Calculated properties

When tetragonal CaHf2Pt2 intermetallic [I4/mmm] is calculated with r2SCAN, the shear modulus is 41.9 GPa, the Young's modulus is 112 GPa, the Poisson ratio is 0.34, the density is 11.6 g/cm³, the hydrostatic bulk modulus is 118 GPa and the universal anisotropy index is 0.28.

When substitutional Cl on the O site (ClO) in orthorhombic CaCo2O4 (calcium cobalt oxide) [Pnma] (site 4c at 0.3 0.25 0.85) is calculated with r2SCAN with HSE06 band edges (remark: further charges may be stable), the unpaired electrons (charge +1) is 0.00 and the unpaired electrons (charge 0) is 1.